Simulation summary

Task: estimate the SCAN+rVV10 result for Ir₇Ni in Fm3̄m, #225.
Answer: volume of the conventional unit cell (Z = 4) 424.8 Å³

Task: estimate the r2SCAN result for Cd₂GeLaSn in I4mm, #107.
Answer: volume of the conventional unit cell (10 atoms) 250.9 Å³ and volume per atom 25.09 Å³

Q: What does r2SCAN give for scheelite O₄SrW?
A: The volume of the conventional unit cell is 352.3 Å³ and the number of atoms in the cell is 24.

Task: estimate the r2SCAN result for HfTiCl2 in R3m.
Answer: volume of the conventional unit cell (hexagonal axes) 253.7 Å³ and number of atoms in the cell 12

Q: What does LDA give for As₄Ga₅P in R3m, #160?
A: The volume of the conventional unit cell (hexagonal axes) is 660.0 Å³ and the number of formula units Z is 3.

Q: What does PBEsol give for face-centered cubic Ti?
A: The volume of the conventional unit cell (4 atoms) is 66.71 Å³ and the volume per atom is 16.68 Å³.

Task: estimate the LDA result for ordered Sr₀.₅Ca₀.₅Te in R3̄m, #166.
Answer: volume of the conventional unit cell (hexagonal axes) 387.0 Å³, number of atoms in the cell 12 and volume per atom 32.25 Å³

Q: What does r2SCAN+U give for O₉P₂SiV in P4/ncc, #130?
A: The volume of the conventional unit cell (Z = 4) is 622.4 Å³.

Task: estimate the PET-OMat-S+D3(BJ) (machine-learned potential) result for CH7N7O4 in Pc.
Answer: volume of the conventional unit cell (38 atoms) 349.7 Å³

Q: What does r2SCAN+D4 give for Ge4Sb2Te7 in R-3m?
A: The volume of the conventional unit cell (hexagonal axes, Z = 3) is 1126 Å³ and the volume per atom is 28.88 Å³.

Task: estimate the r2SCAN result for Ni₃Sc₂Si in R3̄m, #166.
Answer: volume of the conventional unit cell (hexagonal axes, Z = 3) 245.3 Å³

Task: estimate the r2SCAN+rVV10 result for Bi2O2(SO3) in Pnma.
Answer: volume of the conventional unit cell 445.8 Å³, number of atoms in the cell 32 and volume per atom 13.93 Å³

Q: What does PET-MAD-S 1.6 (machine-learned potential) give for chalcopyrite GeP₂Zn in I4̄2d, #122?
A: The volume of the conventional unit cell is 319.8 Å³, the number of formula units Z is 4 and the volume per atom is 19.99 Å³.

Task: estimate the PBEsol result for Rh₃Zn₂Zr in P3̄m1, #164.
Answer: volume of the conventional unit cell (12 atoms) 173.2 Å³

Q: What does rev-vdW-DF2 give for Br₃In in R3̄, #148?
A: The volume of the conventional unit cell (hexagonal axes, Z = 6) is 748.5 Å³.

Q: What does HSE06 give for AsCoS in Pca2₁, #29?
A: The volume of the conventional unit cell (Z = 4) is 170.6 Å³ and the volume per atom is 14.21 Å³.

Q: What does PBEsol give for Al₃Pd₂Pt₂Zn in Fmm2, #42?
A: The volume of the conventional unit cell (Z = 4) is 451.9 Å³.

Task: estimate the r2SCAN+rVV10 result for melilite-type Ba₂Ge₂MgO₇.
Answer: volume of the conventional unit cell 387.4 Å³ and number of formula units Z 2

Q: What does r2SCAN give for CeCs₂F₆Na elpasolite?
A: The volume of the conventional unit cell is 779.2 Å³, the number of atoms in the cell is 40 and the volume per atom is 19.48 Å³.

Task: estimate the PBE result for BiGe₂Nb₂Sb in P4mm, #99.
Answer: volume of the conventional unit cell (6 atoms) 122.5 Å³

Q: What does r2SCAN give for In4GaAsBi4 in Imm2?
A: The volume of the conventional unit cell (Z = 2) is 701.6 Å³.

Q: What does PBE give for YScInN3 in I4mm?
A: The volume of the conventional unit cell (Z = 2) is 158.7 Å³ and the volume per atom is 13.22 Å³.

Q: What does PBEsol give for Pd₂ZnZr₃ in P4mm, #99?
A: The volume of the conventional unit cell (6 atoms) is 107.7 Å³.

Task: estimate the r2SCAN result for MnPt₉Y₂ in I4/mmm, #139 (remark: not the ground state).
Answer: volume of the conventional unit cell (48 atoms) 792.3 Å³

Q: What does PBEsol give for Ag₂Au₂Ca₂GeSi₃ in C2, #5?
A: The volume of the conventional unit cell (20 atoms) is 376.0 Å³.

Task: estimate the r2SCAN result for Cr₅MnNb₆ in Immm, #71.
Answer: volume of the conventional unit cell (24 atoms) 355.7 Å³

Q: What does PBE give for La₂MnNiO₆ in Fm3̄m, #225?
A: The volume of the conventional unit cell is 464.4 Å³, the number of atoms in the cell is 40 and the volume per atom is 11.61 Å³.

Task: estimate the SCAN result for AlSeZr in P4/nmm, #129.
Answer: volume of the conventional unit cell (Z = 2) 118.5 Å³ and volume per atom 19.74 Å³

Task: estimate the EAM (force field) result for hcp Mg in P63/mmc.
Answer: volume of the conventional unit cell (2 atoms) 45.56 Å³

Task: estimate the OFR2 result for CuP₂U in P4/nmm, #129.
Answer: volume of the conventional unit cell (Z = 2) 131.9 Å³

Task: estimate the r2SCAN+U result for MnAl2O4 spinel in Fd-3m.
Answer: volume of the conventional unit cell (56 atoms) 553.3 Å³

Task: estimate the r2SCAN result for CoInLa₆Si in Immm, #71.
Answer: volume of the conventional unit cell (Z = 4) 1104 Å³